First-principles data

r²SCAN run on Sc6InAl3 (P21/m) finished: energy above hull = 48 meV/atom, cohesive energy = 4.13 eV/atom, states at Fermi level = 0.71 per eV per atom, unenhanced Sommerfeld coefficient = 16.8 mJ/(mol K²), density = 3.68 g/cm³
r²SCAN run on GaPtNiMg (#119) finished: energy above hull = 91 meV/atom, cohesive energy = 4.29 eV/atom, states at Fermi level = 0.29 per eV per atom, unenhanced Sommerfeld coefficient = 2.76 mJ/(mol K²), density = 10.43 g/cm³, formation energy with spin-orbit coupling = -0.552 eV/atom
r²SCAN run on D019 Co₃Nb finished: energy above hull = 40 meV/atom, cohesive energy = 5.18 eV/atom, states at Fermi level = 0.63 per eV per atom, unenhanced Sommerfeld coefficient = 5.92 mJ/(mol K²), density = 9.28 g/cm³
r²SCAN run on ZnAuPd₂ (#225) finished: energy above hull = 51 meV/atom, cohesive energy = 3.62 eV/atom, states at Fermi level = 0.25 per eV per atom, unenhanced Sommerfeld coefficient = 2.32 mJ/(mol K²), density = 12.91 g/cm³, formation energy with spin-orbit coupling = -0.353 eV/atom
r²SCAN run on YSeO₃F (#14) finished: isochoric heat capacity (50 K) = 20.4 J/(mol K), isochoric heat capacity (100 K) = 55.2 J/(mol K), isochoric heat capacity (200 K) = 96.6 J/(mol K), isochoric heat capacity (298 K) = 117.6 J/(mol K), isochoric heat capacity (600 K) = 139.2 J/(mol K), isochoric heat capacity (1000 K) = 145.8 J/(mol K)
r²SCAN run on MoNb (#74) finished: energy above hull = 9 meV/atom, cohesive energy = 6.15 eV/atom, states at Fermi level = 0.55 per eV per atom, unenhanced Sommerfeld coefficient = 2.58 mJ/(mol K²), density = 9.38 g/cm³ [experimental value: Nb0.5Mo0.5 (alloy, bcc, Im-3m): Sommerfeld coefficient 2.01 mJ/(mol K²)]
PBEsol+DMFT run on Pt₂TiZrSi₂ (#26) finished: electronic heat capacity coefficient γ = 1.896 mJ/(mol K²)
r2SCAN, harmonic run on Cu₃Sc₃Sb₄ (#220) finished: ratio of the lowest phonon gap's upper edge to its lower (1 if there is no gap) by r2SCAN = 1, zero-point energy by r2SCAN = 27.0 meV per atom, vibrational entropy at 298 K by r2SCAN = 363 J/(mol K)
PBEsol+DMFT run on VTaCTe2 (P3m1), on the lattice of VTaCSe2 finished: electronic heat capacity coefficient γ = 4.175 mJ/(mol K²)
r2SCAN+U+rVV10 run on Ag6NiBr12 (R-3) finished: energy above hull = 53 meV/atom, states at Fermi level = 0.48 per eV per atom, unenhanced Sommerfeld coefficient = 21.3 mJ/(mol K²), density = 5.57 g/cm³
PBEsol+DMFT run on Au₄Ti (#87), (001)-plane biaxial strain: -1% finished: electronic heat capacity coefficient γ = 9.095 mJ/(mol K²)
r2SCAN+rVV10 run on Ba12RhAu5 (C2/m) finished: energy above hull = 22 meV/atom, cohesive energy = 3.33 eV/atom, states at Fermi level = 0.76 per eV per atom, unenhanced Sommerfeld coefficient = 32.2 mJ/(mol K²), density = 5.33 g/cm³, formation energy with spin-orbit coupling = -0.462 eV/atom
r²SCAN run on ZnTaZr₂ (#47) finished: energy above hull = 81 meV/atom, cohesive energy = 5.28 eV/atom, states at Fermi level = 0.85 per eV per atom, unenhanced Sommerfeld coefficient = 8.04 mJ/(mol K²), density = 9.14 g/cm³, formation energy with spin-orbit coupling = -0.083 eV/atom
r²SCAN run on NiNb₃ (#223) finished: lowest optical phonon at the zone centre (negative if imaginary) = 119.8 cm⁻¹, mean linear thermal expansion coefficient at 300 K = 6.713 10⁻⁶/K, mean Grüneisen parameter at 300 K = 1.548, heat capacity at constant pressure at 300 K = 98.60 J/(mol K), entropy at 298.15 K = 136.96 J/(mol K)
r²SCAN run on Mg₂Sr₂P₃ (#12) finished: vibrational entropy (50 K) = 16.1 J/(mol K), vibrational entropy (100 K) = 60.9 J/(mol K), vibrational entropy (200 K) = 144.9 J/(mol K), vibrational entropy (298 K) = 205.8 J/(mol K), vibrational entropy (600 K) = 322.0 J/(mol K), vibrational entropy (1000 K) = 410.2 J/(mol K)
r²SCAN run on CaGeSeO₆ (#149) finished: isochoric heat capacity (50 K) = 15.3 J/(mol K), isochoric heat capacity (100 K) = 51.3 J/(mol K), isochoric heat capacity (200 K) = 115.2 J/(mol K), isochoric heat capacity (298 K) = 156.6 J/(mol K), isochoric heat capacity (600 K) = 202.5 J/(mol K), isochoric heat capacity (1000 K) = 216.0 J/(mol K)
r²SCAN run on Ba3PaTi2O9 (P-3m1) finished: energy above hull = 0.0 meV/atom, cohesive energy = 6.62 eV/atom, states at Fermi level = 0.24 per eV per atom, unenhanced Sommerfeld coefficient = 8.2 mJ/(mol K²), density = 6.88 g/cm³, formation energy with spin-orbit coupling = -3.466 eV/atom
r2SCAN+rVV10 run on ZrInS₂ (#166) finished: energy above hull = 43 meV/atom, cohesive energy = 5.01 eV/atom, states at Fermi level = 0.44 per eV per atom, unenhanced Sommerfeld coefficient = 4.16 mJ/(mol K²), density = 4.62 g/cm³
r²SCAN run on Os₂CuBa₃O₉ (#12) finished: energy above hull = 4 meV/atom, cohesive energy = 5.44 eV/atom, states at Fermi level = 0.44 per eV per atom, unenhanced Sommerfeld coefficient = 15.5 mJ/(mol K²), density = 8.33 g/cm³, formation energy with spin-orbit coupling = -1.992 eV/atom
PET-MAD, harmonic, on a structure that the potential relaxed and DFT didn't run on Hg₂Cu₂SiSe₅ (#81) finished: ratio of the lowest phonon gap's upper edge to its lower (1 if there is no gap) by a learned potential = 1.56, zero-point energy by a learned potential = 26.7 meV per atom, vibrational entropy at 298 K by a learned potential = 412 J/(mol K)
PBEsol+DMFT run on C11b Cr2Al (I4/mmm) finished: electronic heat capacity coefficient γ = 9.897 mJ/(mol K²)
r2SCAN+rVV10 run on melt-quenched amorphous In₀.₆₇Al₀.₃₃O₁.₅ (remark: a learned potential made the glass) finished: vibrational entropy at 300 K = 2.37 k_B per atom, zero-point energy = 69.9 meV/atom
r²SCAN run on BiAu₃La (#63) finished: energy above hull = 101 meV/atom, cohesive energy = 3.85 eV/atom, states at Fermi level = 0.48 per eV per atom, unenhanced Sommerfeld coefficient = 5.70 mJ/(mol K²), density = 12.78 g/cm³, formation energy with spin-orbit coupling = -0.545 eV/atom
r²SCAN run on Ir₄WTa₃ (#47) finished: energy above hull = 19 meV/atom, cohesive energy = 8.12 eV/atom, states at Fermi level = 0.53 per eV per atom, unenhanced Sommerfeld coefficient = 10.00 mJ/(mol K²), density = 19.89 g/cm³, formation energy with spin-orbit coupling = -0.581 eV/atom
r²SCAN run on Ni₂Co (#71) finished: isochoric heat capacity (50 K) = 9.6 J/(mol K), isochoric heat capacity (100 K) = 37.2 J/(mol K), isochoric heat capacity (200 K) = 61.5 J/(mol K), isochoric heat capacity (298 K) = 68.4 J/(mol K), isochoric heat capacity (600 K) = 73.2 J/(mol K), isochoric heat capacity (1000 K) = 74.1 J/(mol K)
r²SCAN run on Pd₂YSrP₂ (#164) finished: energy above hull = 0.0 meV/atom, cohesive energy = 4.76 eV/atom, states at Fermi level = 0.21 per eV per atom, unenhanced Sommerfeld coefficient = 2.94 mJ/(mol K²), density = 6.13 g/cm³
r²SCAN run on Ce4O4Se3 (C2/m) finished: energy above hull = 57 meV/atom, cohesive energy = 6.22 eV/atom, states at Fermi level = 0.74 per eV per atom, unenhanced Sommerfeld coefficient = 19.2 mJ/(mol K²), density = 6.48 g/cm³ [experimental value: Ce4O4Se3 (Amm2): density 6.42 g/cm³ (X-ray density)]
r²SCAN run on AlCo₂La (#166) finished: energy above hull = 88 meV/atom, cohesive energy = 4.46 eV/atom, states at Fermi level = 0.65 per eV per atom, unenhanced Sommerfeld coefficient = 6.12 mJ/(mol K²), density = 5.93 g/cm³
PBEsol+DMFT run on HfCo₂Si₂ (#139), (100)-plane biaxial strain: -0.75% finished: electronic heat capacity coefficient γ = 7.865 mJ/(mol K²)
a learned potential, harmonic, at constant volume, without any electrons' part, on a structure that the potential relaxed and DFT didn't run on aluminum antimonide (AlSb) (#223) finished: harmonic heat capacity at 298 K by a learned potential = 45.4 J/(mol K) [experimental value: AlSb (F-43m): heat capacity 46.4 J/(mol K) (298 K)]
r²SCAN run on Cd₃HgSe₂Te₂ (#35) finished: lowest optical phonon at the zone centre (negative if imaginary) = 17.32 cm⁻¹, mean linear thermal expansion coefficient at 300 K = 4.185 10⁻⁶/K, mean Grüneisen parameter at 300 K = 0.451, heat capacity at constant pressure at 300 K = 194.64 J/(mol K), entropy at 298.15 K = 380.72 J/(mol K)
PBEsol+DMFT run on Al₄Co₆TiZr (#139) finished: electronic heat capacity coefficient γ = 46.64 mJ/(mol K²)